Formula, Symmetry, Case, Method, Result
nickel disilicide, "Fm-3m, no. 225", "+2.25% biaxial strain in the (110) plane, other dimensions held", TPSS, "near-Fermi-level density of states (DOS, window half-width ≈ 0.2 eV) 0.316 states/eV per atom; average band velocity magnitude at EF 6.635 10⁵ m/s; strain energy 13.14 meV per atom; mean biaxial stress (tension positive) 6.945 GPa"
Y4ZnGa3, Pmm2, "Sn substituting for Ga (site 3 of 3), 1 in 12", HSE, "near-Fermi-level density of states (DOS, window half-width ≈ 0.4 eV) 0.632 states/eV per atom"
ZnPu2F8, "C2/m, no. 12", -, r²SCAN, hull distance 89 meV per atom; atomization energy per atom 5.03 eV atom⁻¹; D_calc 7.28 g cm⁻³; heat of formation with spin-orbit effects included -3.644 eV atom⁻¹
C5H8BrCuF2NO2, "P21/m, no. 11", -, r2SCAN+rVV10 shifted to the HSE06 gap, direct absorption onset at α = 1 μm⁻¹ 4.01 eV; calculated energy difference ΔE (absorption onset minus band gap) 0.00 eV; direct absorption onset at α = 10 μm⁻¹ 4.03 eV; 589 nm absorption coefficient due to k-conserving transitions 0.00 per μm; ideal solar conversion efficiency of a 0.5 micron thick PV cell without phonon-assisted absorption 0.0 %
WMo5Al2, "P-4m2, no. 115", -, r²SCAN, volume 15.2 Å³/atom
hexagonal Sb2Te, P-3m1, +2% biaxial strain in the (0001) plane, rVV10, lowest ω_opt(Γ) (< 0 if imaginary) 25.76 1/cm
Ca4Bi6O13, "Amm2, no. 38", -, r²SCAN, mean net atomic charge of Ca from Bader analysis 1.59 e; mean net atomic charge of Bi from Bader analysis 1.78 e; mean net atomic charge of O from Bader analysis -1.31 e
FrPbF3(11-20) slab, "R3m, no. 160", -, r2SCAN+rVV10, surface ionization energy 5.56 eV
YMg4Ag2, "P42/mnm, no. 136", -, r²SCAN, interband ε2 at 0.5 eV 101; interband ε2 at 0.75 eV 65; interband ε2 at 1 eV 37; interband ε2 at 1.25 eV 25; interband ε2 at 1.5 eV 20; interband ε2 at 2 eV 15
Cu2HgSiSe1.5S2.5, "Pmn21, no. 31", random solid solution, r²SCAN, volume 20.4 Å³/atom
Ca3Ag2F8, "P2/m, no. 10", -, PET-MAD-S 1.6 (machine-learned potential), enthalpy of formation -3.20 eV atom⁻¹
ScRh4Zn3, "R-3m, no. 166", -, r²SCAN, electron occupation of the 3d subshell per scandium atom 1.9; EF-referenced center of mass of the occupied Sc 3d partial DOS -2.53 eV; electron occupation of the 4d subshell per rhodium atom 8.6; EF-referenced center of mass of the occupied Rh 4d partial DOS -2.11 eV; electron occupation of the 3d subshell per zinc atom 10; EF-referenced center of mass of the occupied Zn 3d partial DOS -6.79 eV